Calculated properties

CrI2·2H2O in C2/m
functional: r2SCAN+U+rVV10
main component Vzz of the EFG tensor at Cr: 3.75 ×10²¹ V/m²
EFG asymmetry parameter η at the Cr site: 0.71
unsigned quadrupole coupling constant (QCC) of Cr: 13.6 MHz
highest nuclear quadrupole resonance frequency of chromium: 7.36 MHz
main component Vzz of the EFG tensor at O: -16.5 ×10²¹ V/m²
EFG asymmetry parameter η at the O site: 0.54

NaAg2IrCl6 in R-3
functional: r²SCAN
main component Vzz of the EFG tensor at Cl: 17.2 ×10²¹ V/m²
EFG asymmetry parameter η at the Cl site: 0.38
unsigned quadrupole coupling constant (QCC) of Cl: 33.9 MHz
highest nuclear quadrupole resonance frequency of chlorine: 17.4 MHz

ScTa4B6 in Cmmm
functional: r²SCAN
main component Vzz of the EFG tensor at Sc: 1.13 ×10²¹ V/m²
EFG asymmetry parameter η at the Sc site: 0.19
unsigned quadrupole coupling constant (QCC) of Sc: 6.03 MHz
highest nuclear quadrupole resonance frequency of scandium: 1.29 MHz

La2Pt8Si in Amm2
functional: r²SCAN
main component Vzz of the EFG tensor at La: 5.44 ×10²¹ V/m²
EFG asymmetry parameter η at the La site: 0.11
unsigned quadrupole coupling constant (QCC) of La: 27.1 MHz
highest nuclear quadrupole resonance frequency of lanthanum: 5.80 MHz
main component Vzz of the EFG tensor at Si: 2.82 ×10²¹ V/m²
EFG asymmetry parameter η at the Si site: 0.84

Sr2EuMoO6 in P21/c
functional: r²SCAN
main component Vzz of the EFG tensor at Sr: -4.74 ×10²¹ V/m²
EFG asymmetry parameter η at the Sr site: 0.11
unsigned quadrupole coupling constant (QCC) of Sr: 35.0 MHz
highest nuclear quadrupole resonance frequency of strontium: 5.83 MHz
main component Vzz of the EFG tensor at Mo: -2.10 ×10²¹ V/m²
EFG asymmetry parameter η at the Mo site: 0.66

La2MnNi3As4 in P-4m2
functional: r²SCAN
main component Vzz of the EFG tensor at La: -0.58 ×10²¹ V/m²
EFG asymmetry parameter η at the La site: 0.13
unsigned quadrupole coupling constant (QCC) of La: 2.90 MHz
highest nuclear quadrupole resonance frequency of lanthanum: 0.619 MHz
main component Vzz of the EFG tensor at Mn: 0.34 ×10²¹ V/m²
EFG asymmetry parameter η at the Mn site: 0.00

Rb2Y2HfS6 in C2/m
functional: r2SCAN+rVV10
main component Vzz of the EFG tensor at Rb: -6.09 ×10²¹ V/m²
EFG asymmetry parameter η at the Rb site: 0.15
unsigned quadrupole coupling constant (QCC) of Rb: 19.7 MHz
highest nuclear quadrupole resonance frequency of rubidium: 9.87 MHz
main component Vzz of the EFG tensor at Y: 2.13 ×10²¹ V/m²
EFG asymmetry parameter η at the Y site: 0.14

TmNi2Si2 in I4/mmm
functional: r²SCAN
main component Vzz of the EFG tensor at Ni: 0.21 ×10²¹ V/m²
EFG asymmetry parameter η at the Ni site: 0.00
unsigned quadrupole coupling constant (QCC) of Ni: 0.822 MHz
highest nuclear quadrupole resonance frequency of nickel: 0.411 MHz
main component Vzz of the EFG tensor at Si: 1.82 ×10²¹ V/m²
EFG asymmetry parameter η at the Si site: 0.00

Sr2AcPaP4 in P2/m
functional: r2SCAN+rVV10
main component Vzz of the EFG tensor at Ac: 14.5 ×10²¹ V/m²
EFG asymmetry parameter η at the Ac site: 0.83

NH4InCl4 in I41/a
functional: r2SCAN+rVV10
main component Vzz of the EFG tensor at N: 0.07 ×10²¹ V/m²
EFG asymmetry parameter η at the N site: 0.00
unsigned quadrupole coupling constant (QCC) of N: 0.035 MHz
highest nuclear quadrupole resonance frequency of nitrogen: 0.026 MHz
main component Vzz of the EFG tensor at H: 3.05 ×10²¹ V/m²
EFG asymmetry parameter η at the H site: 0.01

Ca2RuIrSi2 in P-4m2
functional: r²SCAN
main component Vzz of the EFG tensor at Ca: -1.22 ×10²¹ V/m²
EFG asymmetry parameter η at the Ca site: 0.22
unsigned quadrupole coupling constant (QCC) of Ca: 1.21 MHz
highest nuclear quadrupole resonance frequency of calcium: 0.257 MHz
EFG asymmetry parameter η at the Ru site: 0.00

Hf2TiN2 in C2/m
functional: r²SCAN
main component Vzz of the EFG tensor at Ti: -5.50 ×10²¹ V/m²
EFG asymmetry parameter η at the Ti site: 0.28
unsigned quadrupole coupling constant (QCC) of Ti: 32.8 MHz
highest nuclear quadrupole resonance frequency of titanium: 6.98 MHz